Calculated properties

tetragonal YPO4(110) with a tetragonal SnF4(001) overlayer by r²SCAN+rVV10 -> work of separation 0.60 J/m², shortest distance across 2.04 Å, interface dipole 1.51 eV
cubic RbCl(110) with a cubic GaP(110) overlayer by r²SCAN+rVV10 -> work of separation 0.33 J/m², shortest distance across 2.44 Å, interface dipole 2.68 eV
I4/mcm W2B(101) on C2/m NbAs2(10-1) by r²SCAN+rVV10 -> work of separation 2.96 J/m², shortest distance across 2.35 Å, contact potential -0.66 eV
chalcopyrite CuAlTe2(001) with a hexagonal LaSeF(10-10) overlayer by r²SCAN+rVV10 -> work of separation 0.31 J/m², shortest distance across 3.20 Å, interface dipole 0.01 eV
cubic GeTe(111) with a hexagonal Ti2AlC(0001) overlayer by r²SCAN+rVV10 (remark: this method failed a lab check: work of separation) -> work of separation 3.14 J/m²
cubic La2O3(110) with a hexagonal Mg(10-11) overlayer by r²SCAN+rVV10 (remark: this method failed a lab check: work of separation) -> work of separation 0.98 J/m²
tetragonal TeO2(110) with a fluorite CaF2(111) overlayer by r²SCAN+rVV10 -> work of separation 0.39 J/m², shortest distance across 2.33 Å, interface dipole 0.09 eV
wurtz-stannite Cu2CdSiS4(010) with a stannite Ag2ZnSnS4(110) overlayer by r²SCAN+rVV10 -> work of separation 0.47 J/m², shortest distance across 2.27 Å, interface dipole 0.25 eV
Fm-3m Al(111) on Pnnm RuSb2(101), fit 2 by r²SCAN+rVV10 (remark: this method failed a lab check: work of separation) -> work of separation 2.00 J/m²
orthorhombic In4Se3(010) with a fcc Al(111) overlayer by r²SCAN+rVV10 (remark: this method failed a lab check: work of separation) -> work of separation 0.386 J/m²
Cmcm NiB(010) on Cmcm Sr3Sn2O7(100) by r²SCAN+rVV10 (remark: this method failed a lab check: work of separation) -> work of separation 0.914 J/m²
cubic In2O3(110) with a cubic Cu3VS4(110) overlayer by r²SCAN+rVV10 -> work of separation 1.10 J/m², shortest distance across 1.86 Å, interface dipole 0.203 eV